Calculated properties

Crystal  Space group  Theory  Remark  Result
Bi4Te  P-3m1, trigonal  PBEsol  -  unit-cell volume (Z = 3) 511.4 Å³
C20F5O2Sb3  P1, triclinic  r2SCAN+rVV10  -  volume of the unit cell (Z = 1) 398.7 Å³; volume per atom 13.29 Å³
BaPbSe3  C2/m, monoclinic  r2SCAN-L  -  cell volume (20 atoms) 695.8 Å³
AlRhV6  Pm-3, cubic  r2SCAN  -  cell volume (Z = 1) 107.5 Å³; volume per atom 13.44 Å³
phosphorus  P4_2/mnm, tetragonal  PBEsol+D3  -  cell volume V (4 atoms) 61.56 Å³
C2N2Nb3Ru  P3m1, trigonal  r2SCAN+rVV10  -  cell volume V 88.46 Å³; number of formula units Z 1
GaLiSn2  Imma, orthorhombic  r2SCAN+rVV10  -  conventional cell volume 391.7 Å³; number of formula units Z 4; volume per atom 24.48 Å³
calcium metagermanate garnet  -  r2SCAN  -  unit-cell volume 1938 Å³; number of atoms in the cell 160
Li4S4Zr  I-42m, tetragonal  optB88-vdW  -  volume of the unit cell 395.8 Å³; number of formula units Z 2
InGaAl3Sb5  Imm2  TM  -  unit cell volume 597.3 Å³; number of formula units Z 2; volume per atom 29.87 Å³
Ga2HfRu  Cmcm, orthorhombic  HSE06  -  cell volume V (16 atoms) 261.1 Å³; volume per atom 16.32 Å³
Cd2IrK2O6  C2/m, monoclinic  r2SCAN  -  volume of the unit cell 341.4 Å³; number of formula units Z 2
AlGa2LuO6  Cm, monoclinic  SevenNet-l3i5+D3(BJ) (machine-learned potential)  doubtful: it relaxed to a cell whose proportions differ from the given one's by over 8%  volume of the conventional unit cell 234.8 Å³; number of atoms in the cell 20
NiGa16TiSn6O40  P1  r2SCANh  -  volume of the unit cell 740.5 Å³; number of formula units Z 1; volume per atom 11.57 Å³
Nb2O5  I4/mmm  PBEsol  -  volume of the conventional unit cell (14 atoms) 262.9 Å³; volume per atom 18.78 Å³
yttrium dodecaboride  Fm-3m, cubic  PBEsol  -  cell volume V 414.7 Å³; number of atoms in the cell 52
CoAuNi2Si4  Pm  PBEsol  -  volume of the unit cell (8 atoms) 102.4 Å³
Hf6N6ScSn2  R-3m, rhombohedral  r2SCAN  -  unit cell volume (hexagonal axes, 45 atoms) 624.1 Å³; volume per atom 13.87 Å³
As2CaPb2  R-3m, rhombohedral  rev-vdW-DF2  -  cell volume (hexagonal axes, Z = 3) 432.1 Å³
BeCu2GeTe2Se2  C2  r2SCAN  -  unit cell volume (Z = 2) 366.2 Å³
rock-salt NaCl  Fm-3m  PBE  -  volume of the conventional unit cell (Z = 4) 184.5 Å³
Ag6Ta5TeF36  Pm  r2SCAN  -  unit cell volume (96 atoms) 1408 Å³
aluminum nitride  Cmc2_1, orthorhombic  r2SCAN  -  cell volume 420.8 Å³; number of atoms in the cell 40; volume per atom 10.52 Å³
Ba2Pd4CuGe3  P-4m2  r2SCAN  -  unit cell volume 207.4 Å³; number of atoms in the cell 10